{"formula": "Mg3Zn4", "sg": "P63/m, hexagonal", "xc": "r2SCAN meta-GGA", "Zn–Zn nearest-neighbor distance [angstrom]": 2.76, "minimum magnesium–zinc bond distance d_min [angstrom]": 2.78}
{"formula": "(100)-oriented Sr6GeO8 surface", "sg": "Fm-3m, cubic", "case": "terminated by O over Sr4O2 and, on the other side, terminated by Sr2GeO4 over O", "xc": "r2SCAN meta-GGA", "average surface energy of the two slab faces [J m-2]": 0.45, "offset of occupied surface levels above the VB edge [eV]": 0.36, "tensile surface stress averaged over both faces and all in-plane directions [N/m]": 1.1}
{"formula": "bixbyite lanthana", "expt.": "La2O3 (hexagonal, P-3m1): linear thermal expansion coefficient 11.9 10⁻⁶/K", "xc": "r2SCAN meta-GGA", "average linear thermal expansion coefficient at 300 K [ppm/K]": 7.5, "mean coefficient of linear thermal expansion from 300 to 1000 K [ppm/K]": 8.3, "fully quasi-harmonic thermal expansion coefficient at 300 K [ppm/K]": 7.8, "thermodynamic Gruneisen parameter (300 K)": 1.35, "thermal pressure coefficient at 300 K [MPa/K]": 2.6, "volumetric expansion from zero-point vibrations relative to the static lattice [% of volume]": 0.51}
{"formula": "Hf2NiPdCu2In2", "sg": "P-4m2", "xc": "r2SCAN meta-GGA", "remark": "metallic, and in good metals electrons carry most of the heat", "ratio of bulk modulus to shear modulus": 2.85, "longitudinal sound velocity vL [km s⁻¹]": 4.39, "transverse elastic wave velocity vt [km s⁻¹]": 2.15, "average elastic wave velocity vm [km s⁻¹]": 2.41, "Debye temperature (ΘD) [K]": 284, "minimum lattice thermal conductivity [W/m-K]": 0.76}
{"formula": "C14H14CuIN2O2", "sg": "Pc, monoclinic", "xc": "HSE06 hybrid DFT", "calculated Eg^dir [eV]": 1.65, "calculated band gap including spin-orbit coupling [eV]": 1.60, "calculated smallest direct gap including spin–orbit coupling (SOC) [eV]": 1.60}
{"formula": "LaIrGeSi2", "sg": "I4mm, tetragonal", "xc": "r2SCAN meta-GGA", "formation energy per atom [eV atom⁻¹]": -0.86}
{"formula": "SrLaSn2", "sg": "Pmc21", "xc": "r2SCAN meta-GGA", "strontium site moment [μ_B]": 0.04, "lanthanum site moment [μ_B]": 0.12}
{"formula": "YIn2Cu3O6", "sg": "C2/m, monoclinic", "xc": "DFT (PBEsol)", "GH [GPa]": 33.69, "VRH Young's modulus [GPa]": 93.01, "largest normal-mode wavenumber at the simulation cell's Brillouin-zone center [cm^-1]": 658.6, "E_mix (ref. YCuO2 and InCuO2, both R-3m) [meV atom⁻¹]": 22.74, "Poisson's ratio (Voigt–Reuss–Hill average)": 0.380, "polycrystalline P-wave velocity [km s⁻¹]": 5.429}
{"formula": "K2ZrGe2O7", "sg": "C2/c, monoclinic", "case": "at T = 600 K", "xc": "r2SCAN meta-GGA", "median free path ℓ of the phonons that carry heat [nm]": 3.3, "median velocity of the phonons responsible for heat conduction [km s⁻¹]": 2.6, "median phonon lifetime (heat-carrying modes) [ps]": 1.4}
{"formula": "β-calcium nitride", "xc": "r2SCAN + SOC", "remark": "The undoped crystal's own electrons and holes change the coefficient by 10 μV/K or more up to 10¹⁸ per cm³ at 900 K, and the second set's often at heavier doping and lower temperature too. Those values hang on the gap, and on giving electrons and holes the same relaxation time. r2SCAN usually makes a gap too narrow. HSE06 gives these bands a gap of 1.72 eV", "intrinsic S at T = 900 K (DOS scattering model) [μV K⁻¹]": -616}
{"formula": "(21-30)-oriented Ta2Co3Si surface", "sg": "P63/mmc, hexagonal", "xc": "r2SCAN meta-GGA", "surface energy [J m-2]": 2.97}
{"formula": "powellite (calcium molybdate)", "case": "Mo-site Mn (Mn_Mo)", "xc": "r2SCAN with HSE06 band edges", "remark": "further charges may be stable", "number of unpaired spins in charge state +1": 0.00, "number of unpaired spins in charge state 0": 1, "number of unpaired spins in charge state -1": 2}
{"formula": "ordered Cd0.4Hg0.6Te", "sg": "R3m, rhombohedral", "xc": "PET-MAD-S 1.6+D3(BJ) (machine-learned potential)", "GH [GPa]": 9.19, "VRH Young's modulus [GPa]": 25.65, "C11 [GPa]": 58.75, "C12 [GPa]": 34.16, "C13 [GPa]": 29.39, "C33 [GPa]": 64.70}
{"formula": "La2EuRhPt2Pb3", "sg": "Amm2, orthorhombic", "xc": "r2SCAN meta-GGA", "La 5d orbital occupancy per atom": 2.1, "centre of gravity of the occupied La 5d states with respect to the Fermi energy [eV]": -2.56, "La 4f orbital occupancy per atom": 0.2, "centre of gravity of the occupied La 4f states with respect to the Fermi energy [eV]": -1.90, "Eu 5d orbital occupancy per atom": 1.7, "centre of gravity of the occupied Eu 5d states with respect to the Fermi energy [eV]": -2.93}
{"formula": "TiMo2Se4S2", "sg": "P3m1, trigonal", "xc": "r2SCAN+rVV10", "average Bader volume per Ti atom [Å³]": 9.0, "average Bader volume per Mo atom [Å³]": 13.8, "average Bader volume per Se atom [Å³]": 24.6, "average Bader volume per S atom [Å³]": 25.7}
{"formula": "Ca2Rh5GaB2", "sg": "P4/mbm, tetragonal", "xc": "r2SCAN meta-GGA", "average Ca Bader charge [e]": 1.30, "average Rh Bader charge [e]": -0.55, "average Ga Bader charge [e]": 0.32, "average B Bader charge [e]": -0.09}
{"formula": "scandium(III) selenide", "sg": "Fddd, orthorhombic", "case": "Se vacancy (V_Se), 16e position (0.37, 0.12, 0.12), grown under conditions most conducive to this defect", "xc": "r2SCAN with HSE06 band edges", "remark": "further charges may be stable", "energy of formation for net charge +2 with the electron chemical potential at the VBM [eV]": -0.56, "energy of formation for net charge +1 with the electron chemical potential at the VBM [eV]": 0.83, "energy of formation for net charge 0 with the electron chemical potential at the VBM [eV]": 2.27}
{"formula": "technetium trichloride", "sg": "C2/m, monoclinic", "xc": "PBEsol+U", "static dielectric constant ε0": 4.7}
{"formula": "Al(001)/MgO(001) (rock salt type) interface", "xc": "r2SCAN+rVV10", "equilibrium interface separation deq [angstrom]": 2.71}
{"formula": "lutetium", "sg": "P63/mmc, hexagonal", "expt.": "longitudinal speed of sound 2.765 km/s (293 K), transverse speed of sound 1.574 km/s (293 K), Debye temperature 166 K (hcp, calorimetric)", "xc": "rVV10", "vL [km s⁻¹]": 3.06, "transverse sound velocity [km s⁻¹]": 1.81, "Debye temperature (ΘD) [K]": 195}
{"formula": "LaZrNO2", "sg": "Pnma, orthorhombic", "case": "neutral native N interstitial (N_i), 40-atom supercell, referenced to the pure elements", "xc": "r2SCAN+D3(BJ)", "E_form [eV]": 1.30}
{"formula": "Sr2InWO6", "sg": "P21/c, monoclinic", "xc": "r2SCAN+U", "1D u_rms(Sr) at 298 K [angstrom]": 0.086, "1D u_rms(In) at 298 K [angstrom]": 0.061, "1D u_rms(W) at 298 K [angstrom]": 0.055, "1D u_rms(O) at 298 K [angstrom]": 0.091}
{"formula": "In3B4", "sg": "C2/m, monoclinic", "xc": "r2SCAN meta-GGA", "density [g/cc]": 5.54, "energy of cohesion [eV atom⁻¹]": 4.52, "DOS at the Fermi level [per eV per atom]": 0.17}
{"formula": "lithium tin trichloride", "sg": "R3c, rhombohedral", "xc": "HSE06 hybrid DFT", "calculated E_gap [eV]": 4.59}